At the r²SCAN level, M-O$_{4}$TaY shows a density of 7.54 g cm⁻³, an E$_{hull}$ (compound itself excluded from the hull) of -62 meV/atom and a cohesive energy of the solid of 7.47 eV per atom. In experiments on O4TaY (phase not stated), the density is 7.5 g/cm³ (Nb-activated phosphor). At the PBE level, B$_{2}$Ru$_{2}$Sr (space group #139) shows a density of 6.09 g cm⁻³, an E$_{hull}$ (compound itself excluded from the hull) of -8 meV/atom, a cohesive energy of the solid of 5.85 eV per atom and an electronic density of states at the Fermi level N(E$_{F}$) of 0.47 per eV per atom. According to r²SCAN+rVV10, Cd$_{2}$MgS$_{3}$ (space group #71) has a density of 4.96 g cm⁻³, an E$_{hull}$ (compound itself excluded from the hull) of 45 meV/atom and a cohesive energy of the solid of 3.33 eV per atom. At the r²SCAN+rVV10 level, Ba$_{3}$OPd (space group #167) shows a density of 6.05 g cm⁻³, an E$_{hull}$ (compound itself excluded from the hull) of 53 meV/atom, a cohesive energy of the solid of 4.12 eV per atom and an electronic density of states at the Fermi level N(E$_{F}$) of 0.70 per eV per atom. According to r²SCAN+U, Mn$_{2}$O$_{3}$ (space group #15) has a density of 5.05 g cm⁻³ and an E$_{hull}$ (compound itself excluded from the hull) of 35 meV/atom. Experiment gives Mn2O3 (phase not stated) a density of 5 g/cm³. According to r²SCAN, Mo$_{3}$Se$_{4}$Tl$_{3}$ (space group #176) (no spin) has a density of 7.68 g cm⁻³, a cohesive energy of the solid of 3.86 eV per atom and an electronic density of states at the Fermi level N(E$_{F}$) of 0.01 per eV per atom. At the PBE level, IrPS (space group #198) shows a density of 9.20 g cm⁻³, an E$_{hull}$ (compound itself excluded from the hull) of 12 meV/atom and a cohesive energy of the solid of 5.37 eV per atom. In experiments on IrPS (pyrite type), the density is 9.4 g/cm³ (298 K, X-ray density). According to r²SCAN+rVV10, RhSb$_{2}$ (space group #14) (no spin) has a density of 8.75 g cm⁻³ and a cohesive energy of the solid of 4.32 eV per atom. Measurements on RhSb2 (P21/c) find a density of 8.89 g/cm³ (X-ray density). According to PBE, Rb2MoCl6 (space group Fm-3m) has a density of 2.95 g cm⁻³, an E$_{hull}$ (compound itself excluded from the hull) of -64 meV/atom, a cohesive energy of the solid of 3.30 eV per atom and an electronic density of states at the Fermi level N(E$_{F}$) of 0.95 per eV per atom. At the r²SCAN level, La3Sn5 (space group Cmcm) shows a density of 7.14 g cm⁻³, an E$_{hull}$ (compound itself excluded from the hull) of 7 meV/atom, a cohesive energy of the solid of 4.31 eV per atom and an electronic density of states at the Fermi level N(E$_{F}$) of 0.70 per eV per atom. According to r²SCAN, LiMn2FeC (space group P4/mmm) has a density of 4.82 g cm⁻³, a cohesive energy of the solid of 3.99 eV per atom and an electronic density of states at the Fermi level N(E$_{F}$) of 0.059 per eV per atom. At the r²SCAN level, Ge$_{2}$MgMn$_{2}$ (space group #139) shows a density of 5.28 g cm⁻³, an E$_{hull}$ (compound itself excluded from the hull) of 102 meV/atom, a cohesive energy of the solid of 3.33 eV per atom and an electronic density of states at the Fermi level N(E$_{F}$) of 0.37 per eV per atom. At the r²SCAN level, AsInPd$_{5}$ (space group #123) shows a density of 10.60 g cm⁻³, an E$_{hull}$ (compound itself excluded from the hull) of -43 meV/atom, a cohesive energy of the solid of 4.21 eV per atom and an electronic density of states at the Fermi level N(E$_{F}$) of 0.15 per eV per atom. According to r²SCAN, Ca2Pd2Al (space group C2/c) has a density of 4.91 g cm⁻³, a cohesive energy of the solid of 3.98 eV per atom and an electronic density of states at the Fermi level N(E$_{F}$) of 0.29 per eV per atom. According to r²SCAN+U, O$_{6}$V$_{2}$Zn (space group #98) (no spin) has a density of 1.37 g cm⁻³. Experiment gives O6V2Zn (C2) a density of 4.38 g/cm³ (single crystal, X-ray density). According to r²SCAN, CCoTa$_{2}$ (space group #194) (no spin) has a density of 13.75 g cm⁻³, a cohesive energy of the solid of 7.31 eV per atom and an electronic density of states at the Fermi level N(E$_{F}$) of 0.678 per eV per atom. According to PBEsol, Au4Al3Ga5 (space group P-43m) has a density of 9.208 g cm⁻³, a mean nearest-neighbour distance of 2.602 Å, a lattice parameter a of 6.033 Å, a mean bond length at the Ga site for 4-fold coordination of 2.618 Å and a mean bond length at the Al site for 4-fold coordination of 2.603 Å. According to r²SCAN+rVV10, Rh$_{2}$SnTe$_{2}$ (space group #194) has a density of 8.75 g cm⁻³, a cohesive energy of the solid of 4.44 eV per atom and an electronic density of states at the Fermi level N(E$_{F}$) of 0.46 per eV per atom. According to r²SCAN, FeGa$_{3}$O$_{6}$ (space group #6) has a density of 5.38 g cm⁻³, an E$_{hull}$ (compound itself excluded from the hull) of 81 meV/atom and a cohesive energy of the solid of 4.93 eV per atom. At the r²SCAN level, H$_{4}$Nb$_{2}$Zr (space group #227) shows a density of 6.50 g cm⁻³, a cohesive energy of the solid of 4.33 eV per atom and an electronic density of states at the Fermi level N(E$_{F}$) of 0.541 per eV per atom. At the r²SCAN level, Mg$_{4}$P$_{3}$Rb$_{2}$ (space group #164) shows a density of 2.25 g cm⁻³, an E$_{hull}$ (compound itself excluded from the hull) of 76 meV/atom, a cohesive energy of the solid of 2.73 eV per atom and an electronic density of states at the Fermi level N(E$_{F}$) of 0.19 per eV per atom. According to r²SCAN+D4, Br$_{4}$Si (space group #14) has a density of 3.39 g cm⁻³ and an E$_{hull}$ (compound itself excluded from the hull) of -123 meV/atom. As measured, Br4Si (phase not stated) has a density of 3.292 g/cm³ (202 K). At the r²SCAN level, CaCeHg$_{2}$ (space group #225) shows a density of 8.81 g cm⁻³, a cohesive energy of the solid of 2.29 eV per atom and an electronic density of states at the Fermi level N(E$_{F}$) of 1.09 per eV per atom. At the r²SCAN level, WRh3 (space group P63/mmc) shows a density of 14.56 g cm⁻³, an E$_{hull}$ (compound itself excluded from the hull) of -58 meV/atom, a cohesive energy of the solid of 6.35 eV per atom and an electronic density of states at the Fermi level N(E$_{F}$) of 0.77 per eV per atom. According to r²SCAN, B$_{4}$LiMo (space group #191) has a density of 4.55 g cm⁻³, a cohesive energy of the solid of 5.66 eV per atom and an electronic density of states at the Fermi level N(E$_{F}$) of 0.24 per eV per atom. According to r²SCAN, CdNaSb (space group #216) has a density of 5.11 g cm⁻³, an E$_{hull}$ (compound itself excluded from the hull) of 39 meV/atom and a cohesive energy of the solid of 1.98 eV per atom. At the r²SCAN level, B$_{2}$InTi$_{2}$ (space group #187) shows a density of 5.98 g cm⁻³, a cohesive energy of the solid of 5.63 eV per atom and an electronic density of states at the Fermi level N(E$_{F}$) of 0.266 per eV per atom. At the r²SCAN level, BeCaSi (space group #194) shows a density of 2.25 g cm⁻³, a cohesive energy of the solid of 3.91 eV per atom and an electronic density of states at the Fermi level N(E$_{F}$) of 0.211 per eV per atom. According to LDA, CuLiP$_{2}$Th (space group #62) has a density of 7.28 g cm⁻³ and an electronic density of states at the Fermi level N(E$_{F}$) of 0.14 per eV per atom. At the r²SCAN+U+rVV10 level, CoMnF4 (space group I41md) shows a density of 4.27 g cm⁻³ and an E$_{hull}$ (compound itself excluded from the hull) of 6 meV/atom. According to r²SCAN, B$_{2}$LaRhRu$_{2}$ (space group #65) has a density of 9.51 g cm⁻³, an E$_{hull}$ (compound itself excluded from the hull) of 12 meV/atom, a cohesive energy of the solid of 6.29 eV per atom and an electronic density of states at the Fermi level N(E$_{F}$) of 0.47 per eV per atom. According to r²SCAN, In$_{5}$PtY$_{3}$ (space group #189) (no spin) has a density of 7.95 g cm⁻³, a cohesive energy of the solid of 4.13 eV per atom and an electronic density of states at the Fermi level N(E$_{F}$) of 0.269 per eV per atom.